Calculated properties

- silicon diselenide [P2₁/c], p-type carriers: HSE06 with spin–orbit coupling Seebeck coefficient at 300 K (doping 1e+18 per cm³) 717 μV/K, Seebeck coefficient at 300 K (doping 1e+19 per cm³) 518 μV/K, Seebeck coefficient at 300 K (doping 1e+20 per cm³) 320 μV/K, Seebeck coefficient at 300 K (doping 1e+21 per cm³) 123 μV/K
- Nb-Co-Ga compound NbCo₃Ga₂ [P4/mmm]: r2SCAN meta-GGA field gradient Vzz (Nb) 2.45 ×10²¹ V/m², field gradient's asymmetry (Nb) 0.00, quadrupole coupling size (Nb) 19.0 MHz, highest NQR line (Nb) 3.16 MHz, field gradient Vzz (Ga) -1.86 ×10²¹ V/m², field gradient's asymmetry (Ga) 0.00
- zinc blende indium nitride, H in an interstitial position, in the growth that favours it most: r²SCAN with HSE06 band edges formation energy with Fermi level in mid gap 0.12 eV
- In₂GaNSb₂ [P4̄m2]: PET-OMat-S (machine-learned potential) elastic constant C44 27.16 GPa, Poisson's ratio (Hill average) 0.330, Vickers hardness (empirical estimate) 3.115 GPa, longitudinal speed of sound in a polycrystal 3.737 km/s, transverse speed of sound in a polycrystal 1.881 km/s, elastic Debye temperature 210.8 K
- Zn₆SeSTe₄ [I222]: r2SCAN meta-GGA volume 24 Å³ per atom
- LuNi₂SiH [Cmcm]: r2SCAN meta-GGA electrons per atom (filled shells, Lu 5d) 2.3, band centre from the Fermi level (filled shells, Lu 5d) -3.54 eV, electrons per atom (filled shells, Lu 4f) 14, band centre from the Fermi level (filled shells, Lu 4f) -5.02 eV, electrons per atom (filled shells, Ni 3d) 8.9, band centre from the Fermi level (filled shells, Ni 3d) -2.43 eV
- Ca7Ag3N2 [Cmmm]: r2SCAN meta-GGA elastic constant (C44) 13.1 GPa, elastic constant (C55) 20.8 GPa, elastic constant (C66) 25.2 GPa
- MgB₂C₂ [Cmce]: r2SCAN meta-GGA rms displacement at 298 K (Mg, a) 0.087 Å, rms displacement at 298 K (Mg, b) 0.080 Å, rms displacement at 298 K (Mg, c) 0.071 Å, rms displacement at 298 K (B, a) 0.055 Å, rms displacement at 298 K (B, b) 0.054 Å, rms displacement at 298 K (B, c) 0.074 Å
- SrC2 [P42/mnm]: optB88-vdW lowest optical phonon at the zone centre (negative if imaginary) -82.49 cm⁻¹
- barium scandium oxide (Ba₂Sc₂O₅) [Ima2]: r2SCAN meta-GGA strongest infrared line 328 cm-1, strongest infrared line's intensity 1313 km/mol, total infrared intensity 8503 km/mol, highest polar longitudinal frequency 734 cm-1
- Al-V-Cr-Mn compound Al₆VCrMn₈ [I4/mmm]: r2SCAN meta-GGA (remark: doubtful) transverse speed of sound in a polycrystal 3.523 km/s, elastic Debye temperature 480.8 K
- Sn₀.₈₅₇Pt₀.₁₄₃Se₂ [P3̄m1], random substitutional alloy: r²SCAN+rVV10 volume 26 Å³ per atom
- Zn2Ta2O7 [C2/m]: r2SCAN meta-GGA density 6.79 g/cm³
- Ti-Fe-Zn compound Ti₆FeZn₂ [P6̄2m]: r2SCAN meta-GGA states at the Fermi level per eV per atom of its element (Ti 3d) 1.36, states at the Fermi level per eV per atom of its element (Fe 3d) 0.66, states at the Fermi level per eV per atom of its element (Zn 3d) 0.032
- double perovskite barium lutetium tantalate: r2SCAN meta-GGA electrons per atom (filled shells, Ba 5p) 5.9, band centre from the valence band top (filled shells, Ba 5p) -10.73 eV, electrons per atom (filled shells, Lu 5d) 1.3, band centre from the valence band top (filled shells, Lu 5d) -2.55 eV, electrons per atom (filled shells, Lu 4f) 14, band centre from the valence band top (filled shells, Lu 4f) -1.35 eV
- V-W-Mo compound VW₂Mo₂ [C2/m]: r2SCAN meta-GGA field gradient Vzz (Mo) 0.65 ×10²¹ V/m², field gradient's asymmetry (Mo) 0.43, quadrupole coupling size (Mo) 0.343 MHz, highest NQR line (Mo) 0.100 MHz
- K₂H₂S [I4/mmm]: HSE06 hybrid DFT calculated band gap 4.5 eV
- potassium barium phosphide (KBaP) [F4̄3m], +1.2% biaxial strain in the (110) plane: r2SCAN meta-GGA energy relative to the unstrained cell 1.286 meV/atom, mean in-plane stress, positive in tension 0.517 GPa
- SrCa3Si4 [Pmm2]: r²SCAN, with independent particles film's extinction coefficient k at 365 nm 2.30, film's refractive index n at 365 nm 2.94
- Sr-Cu-Au compound Sr₂CuAu₂ [C2/m]: r2SCAN meta-GGA absorption of a small sphere in water (400 to 700 nm) 30 μm²/μm³, absorption of a small sphere in water (700 to 1350 nm) 8.3 μm²/μm³
- lead zinc tin sulfide (Pb₂ZnSnS₄) [R3̄m]: r2SCAN meta-GGA volume 23 Å³ per atom
- scandium neptunium oxide (ScNpO₃) [Pnma]: r²SCAN+U field gradient Vzz (Sc) 0.96 ×10²¹ V/m², field gradient's asymmetry (Sc) 0.44, quadrupole coupling size (Sc) 5.10 MHz, highest NQR line (Sc) 1.07 MHz
- Ba-Pt-Au compound BaPt₄Au₈ [I4/mmm]: r2SCAN meta-GGA electrons per atom (filled shells, Ba 5p) 6.0, band centre from the Fermi level (filled shells, Ba 5p) -13.03 eV, electrons per atom (filled shells, Pt 5d) 9.2, band centre from the Fermi level (filled shells, Pt 5d) -2.77 eV, electrons per atom (filled shells, Au 5d) 9.7, band centre from the Fermi level (filled shells, Au 5d) -4.05 eV
- Al₂Ge₂O₇ [C2/m]: r2SCAN meta-GGA energy above hull 123 meV/atom, cohesive energy 5.55 eV/atom, density 4.40 g/cm³
- AgMg(110) coating on Ni₂Si(210) (Co2Si type): r²SCAN+rVV10 work of separation 2.68 J/m², work of adhesion (at most twice the metal's surface energy) 2.18 J/m², contact angle 0 degrees, spacing 2.01 Å
- Na2PdCl4 [P4/ncc]: r2SCAN meta-GGA electrons per atom (filled shells, Pd 4d) 8.8, band centre from the valence band top (filled shells, Pd 4d) -1.72 eV, electrons per atom (filled shells, Cl 3p) 5.5, band centre from the valence band top (filled shells, Cl 3p) -2.64 eV
- cubic perovskite potassium manganese fluoride: HSE06 hybrid DFT calculated band gap 5.1 eV
- copper tin telluride (Cu₂SnTe₃) [Imm2], (100) surface, 6.5 Å film: DFT-LDA density of states within about 0.2 eV of the Fermi level 0.432 states/eV per atom
- Mn2OsSi [Pmmm]: r2SCAN meta-GGA (remark: doubtful) density of states within about 0.2 eV of the Fermi level 0.387 states/eV per atom, mean Fermi velocity 3.224 10⁵ m/s, spin polarisation near the Fermi level 99.06 %, largest spin moment on one atom 3.350 μB
- La-Pd-Zn compound LaPd₂Zn₉ [I4₁/amd]: r2SCAN meta-GGA nearest neighbours (Pd–Zn) 2.59 Å, nearest neighbours (La–Zn) 3.31 Å
- Sr-Ca-Pd-Pt compound SrCa₂Pd₇Pt₂ [R3̄m]: r2SCAN meta-GGA states at Fermi level with spin-orbit coupling 0.83 per eV per atom
- CuGa₂AsSe₂ (100) [Cmc2₁], 11.9 Å film: r²SCAN+D3(BJ)-ATM surface energy 0.4 J/m²